We ran r²SCAN on the Ca-Ru-Ga compound CaRuGa (space group P4/nmm) and found that its worst-axis ρ0λ is 29.9 ×10⁻¹⁶ Ω m².

When Ge2SnTe3Y6 (space group C2/m) is calculated with r²SCAN+rVV10, the worst-axis ρ0λ is 97.5 ×10⁻¹⁶ Ω m².

We ran r²SCAN on the Ru-Ti-Sn compound Ru2TiSn (space group P4/mmm) and found that its worst-axis ρ0λ is 475 ×10⁻¹⁶ Ω m².

When La6Pd2Al (space group Immm) is calculated with r²SCAN, the worst-axis ρ0λ is 30.4 ×10⁻¹⁶ Ω m².

We ran r²SCAN on Ge2Pd7Sb (space group I4/mmm) and found that its worst-axis ρ0λ is 15.7 ×10⁻¹⁶ Ω m².

When the Mg-Pt compound Mg3Pt7 (space group C2/m) is calculated with r²SCAN, the worst-axis ρ0λ is 21.4 ×10⁻¹⁶ Ω m².

When the copper indium chromium sulfide CuInCr4S8 (space group R3m) is calculated with r²SCAN, the worst-axis ρ0λ is 66.7 ×10⁻¹⁶ Ω m² and the spin polarization of the current is 100 %.

We ran r²SCAN on LaGaGe (space group P3m1) and found that its worst-axis ρ0λ is 68.9 ×10⁻¹⁶ Ω m².

When the La-Pd-Sn compound LaPdSn5 (space group P4/mmm) is calculated with r²SCAN, the worst-axis ρ0λ is 15.3 ×10⁻¹⁶ Ω m².

We ran r²SCAN on the Zr-Ru-Ir compound ZrRuIr2 (space group P4/mmm) and found that its worst-axis ρ0λ is 6.33 ×10⁻¹⁶ Ω m².

When Zr2GeSi (space group P21/m) is calculated with r²SCAN, the worst-axis ρ0λ is 28.9 ×10⁻¹⁶ Ω m².

We ran r²SCAN on the Yb-Ni-Ga compound YbNiGa (space group Pnma) and found that its worst-axis ρ0λ is 21.8 ×10⁻¹⁶ Ω m².

When the hafnium nickel antimonide Hf2Ni2Sb (space group P4/mbm) is calculated with r²SCAN, the worst-axis ρ0λ is 36.2 ×10⁻¹⁶ Ω m².

We ran r²SCAN on the Y-Pt-Zn compound Y3Pt12Zn (space group P4/mmm) and found that its worst-axis ρ0λ is 25.1 ×10⁻¹⁶ Ω m².

When the Y-Ir compound Y5Ir (space group C2/m) is calculated with r²SCAN, the worst-axis ρ0λ is 51.9 ×10⁻¹⁶ Ω m².

We ran r²SCAN+rVV10 on the yttrium tin telluride Y5SnTe5 (space group C2/m) and found that its worst-axis ρ0λ is 58.1 ×10⁻¹⁶ Ω m².

We ran r²SCAN on Ta4CoAs (space group I422) and found that its worst-axis ρ0λ is 56.4 ×10⁻¹⁶ Ω m².

When the titanium palladium germanide TiPdGe (space group P-62m) is calculated with r²SCAN, the worst-axis ρ0λ is 67.2 ×10⁻¹⁶ Ω m².

We ran r²SCAN on the Sr-Ag-Zn compound SrAg5Zn7 (space group Imm2) and found that its worst-axis ρ0λ is 12.3 ×10⁻¹⁶ Ω m².

When RuCuGa2 (space group Cmme) is calculated with r²SCAN, the worst-axis ρ0λ is 30.3 ×10⁻¹⁶ Ω m².

When the La-Mg compound La3Mg5 (space group Cmmm) is calculated with r²SCAN, the worst-axis ρ0λ is 37.8 ×10⁻¹⁶ Ω m².

When the Ti-Ru-Bi compound Ti6RuBi2 (space group P-62m) is calculated with r²SCAN, the worst-axis ρ0λ is 52.9 ×10⁻¹⁶ Ω m².

When Nb4CTe5 (space group C2/m) is calculated with r²SCAN, the worst-axis ρ0λ is 57.9 ×10⁻¹⁶ Ω m².

When As4Hf2NiPd3Zr (space group Pm) is calculated with r²SCAN, the worst-axis ρ0λ is 229 ×10⁻¹⁶ Ω m².